Calculated properties

Calculations on CdO6Pb2Se (space group Fm-3m, cubic) with SevenNet-0 (machine-learned potential) yield a ΔH_f of -0.87 eV per atom.
Calculations on AsCuGeSe (space group R3m, rhombohedral) with r²SCAN+rVV10 yield a ρ of 5.61 g/cm^3, a formation energy ΔE_cp relative to the most competing phases of -4 meV per atom, a cohesive energy of 3.67 eV per atom and a density of states at the Fermi level of 0.12 per eV per atom.
Calculations on Rb2KYF6 (space group P21/c) with r²SCAN shifted to the HSE06 gap yield a direct optical absorption onset E_onset at 1 μm⁻¹ of 8.78 eV, a calculated optical absorption onset relative to E_g of 0.15 eV, a direct optical absorption onset E_onset at 10 μm⁻¹ of 9.60 eV, a coefficient of direct absorption for 589 nm light of 0.00 per μm and an ideal solar cell efficiency for a 0.5 μm thick absorber with direct absorption only of 0.0 %.
With LDA (VWN), we obtain for O3Sn2 (space group R-3, rhombohedral) (+2.4% biaxial strain in the (0001) plane) a calculated lowest direct band-gap energy E_dir of 2.562 eV.
With DFT-r2SCAN, we obtain for AlCa3N3 (space group P4/mmm, tetragonal) (-1% uniaxial strain along [001]) a lowest q = 0 optical phonon frequency ν_opt (minus sign if imaginary) of 121.7 cm^-1.
Calculations on AgO6Pt2 (space group P-31m, trigonal) with DFT-r2SCAN yield a silver 4d occupation number per atom of 9.3, an Ag 4d-band center vs. E_F (occupied states) of -3.19 eV, a platinum 5d occupation number per atom of 7.4, a Pt 5d-band center vs. E_F (occupied states) of -4.53 eV, an oxygen 2p occupation number per atom of 4.8 and an O 2p-band center vs. E_F (occupied states) of -3.81 eV.
Calculations on the (01-11) surface plane of CsK2LuNb2O8 (space group P-3, trigonal) with DFT-r2SCAN yield a surface energy of 0.51 J/m².
Calculations on Y3Ga3Al2 (space group Cmcm) with DFT-r2SCAN yield an aluminum 3p occupation number per atom of 2.1 and an Al 3p-band center vs. E_F (occupied states) of -3.30 eV.
Calculations on CaSn2O5 (space group P-1) (at 600 K) with DFT-r2SCAN yield a median mean free path of heat-carrying phonons of 4.1 nm, a median speed of heat-carrying phonons of 2.9 km/s and a median τ_ph (heat carriers) of 1.4 ps.
Calculations on Hf3V8Mo (space group P3m1) with DFT-r2SCAN yield an electric field gradient V_zz at Mo of -0.39 ×10²¹ V/m², a quadrupole asymmetry parameter for molybdenum of 0.00, a modulus of the molybdenum nuclear quadrupole coupling e²Qq/h of 0.205 MHz and a highest-frequency Mo NQR line of 0.061 MHz.
Calculations on Mg4Ag3Bi (space group R-3m) with DFT-r2SCAN yield a reflectance at 450 nm of 69 %, a reflectance at 550 nm of 70 %, a reflectance at 633 nm of 67 % and a reflectance at 650 nm of 66 %.
Calculations on As2Ba4O (space group Cmce, orthorhombic) with r²SCAN+rVV10 yield an energy above the convex hull of 0.0 meV per atom, a cohesive energy of 4.36 eV per atom and a ρ of 5.21 g/cm^3.
Calculations on the Pt3Sn(111)/ZrO2(101) (tetragonal zirconia type) interface with r²SCAN+rVV10 yield an interfacial spacing d of 2.16 angstrom.
With r²SCAN+U, we obtain for CuNiO4Rb2 (space group Fdd2, orthorhombic) an average net Bader charge per Rb atom of 0.87 e, an average net Bader charge per Cu atom of 1.17 e, an average net Bader charge per Ni atom of 1.29 e and an average net Bader charge per O atom of -1.05 e.
Calculations on the (110) surface plane of A15 AuV3 (space group Pm-3n, cubic) (top layer Au, then V) with DFT-r2SCAN yield an E_vac − E_F of 4.29 eV.
Calculations on WTlOBr4 (space group C2/m) (+1.6% biaxial strain in the (100) plane) with DFT-HSE06 yield an average DOS within approximately ±0.2 eV of the Fermi level of 0.510 states/eV per atom.